First-principles data

| Compound | Symmetry | Theory | Remark | Result |
|---|---|---|---|---|
| Na2LiRhH6 | P-3m1 | r2SCAN+D3(BJ)-ATM | - | volume of the conventional unit cell (Z = 1) 111.7 Å³ |
| MgHgZnS3 | P3m1 | DFT (PBEsol) | - | volume of the conventional unit cell 134.0 Å³; number of atoms in the cell 6 |
| Tl2PbSnF6 | R3, No. 146 | r2SCAN+rVV10 | - | volume of the conventional unit cell (hexagonal axes, 30 atoms) 572.7 Å³ |
| Zr2Se | P63/mmc | MACE-MPA-0 (machine-learned potential) | - | volume of the conventional unit cell 132.5 Å³; number of atoms in the cell 6 |
| Sr15ZnCo8Nb8O48 | P1, No. 1 | r2SCAN+U | - | volume of the conventional unit cell 934.4 Å³; number of atoms in the cell 80 |
| CaMg2Zn3 | P4/mmm | HSE06 hybrid DFT | - | volume of the conventional unit cell (6 atoms) 122.0 Å³ |
| Ti10VBi5 | I422, No. 97 | r2SCAN meta-GGA | - | volume of the conventional unit cell (32 atoms) 622.1 Å³ |
| HfNb | Pm-3m, No. 221 | PET-OMAD-S (machine-learned potential) | - | volume of the conventional unit cell 38.42 Å³; number of atoms in the cell 2; volume per atom 19.21 Å³ |
| WTiC2 | P-6, No. 174 | DFT (PBEsol) | - | volume of the conventional unit cell (Z = 3) 132.0 Å³ |
| ordered InTe0.5Se0.5 | R3m, No. 160 | PET-OMAD-S+D3(BJ) (machine-learned potential) | - | volume of the conventional unit cell (hexagonal axes) 358.4 Å³; number of atoms in the cell 12 |
| Y4ZnSi3 | P4/mmm | DFT (PBEsol) | - | volume of the conventional unit cell 167.6 Å³; number of formula units Z 1 |
| LiBiCl4 | C2/m, No. 12 | DFT-LDA | - | volume of the conventional unit cell 282.1 Å³; number of formula units Z 2 |
| Ba2NiRhP2 | Cmc21 | r2SCAN meta-GGA | - | volume of the conventional unit cell 566.2 Å³; number of formula units Z 4; volume per atom 23.59 Å³ |
| HfSi5C5Sn | P3m1, No. 156 | SevenNet-l3i5 (machine-learned potential) | - | volume of the conventional unit cell (Z = 1) 159.0 Å³ |
| Ta7B4C4 | Immm | r2SCAN meta-GGA | - | volume of the conventional unit cell (Z = 2) 323.1 Å³; volume per atom 10.77 Å³ |
| La4Bi2AsTe | P2/m | HSE06 hybrid DFT | - | volume of the conventional unit cell 271.2 Å³; number of atoms in the cell 8 |
| CuSnO2 | I4mm, No. 107 | CHGNet 0.3.0 (machine-learned potential) | doubtful: it relaxed to a cell whose proportions differ from the given one's by over 8% | volume of the conventional unit cell 141.8 Å³; number of atoms in the cell 8 |
| Bi6OsO12 | P-1 | r2SCAN meta-GGA | - | volume of the conventional unit cell (Z = 1) 289.8 Å³ |
| W2Cr | Cmcm | r2SCAN meta-GGA | - | volume of the conventional unit cell (Z = 4) 173.8 Å³ |
| VTi2SiC4 | P3m1, No. 156 | r2SCAN meta-GGA | - | volume of the conventional unit cell 95.66 Å³; number of formula units Z 1 |
| Ag2GaAl2 | P-3m1 | HSE06 hybrid DFT | - | volume of the conventional unit cell (Z = 1) 91.20 Å³ |
| ordered SrMgSi0.5Ge0.5 | P4mm, No. 99 | DFT (PBEsol) | - | volume of the conventional unit cell 152.1 Å³; number of atoms in the cell 6 |
| Mg2CdS3 | I4/mmm | r2SCAN meta-GGA | - | volume of the conventional unit cell (Z = 2) 223.0 Å³ |
| Ga6N2PAs3 | P3m1, No. 156 | MACE-MPA-0 (machine-learned potential) | - | volume of the conventional unit cell 228.4 Å³; number of atoms in the cell 12 |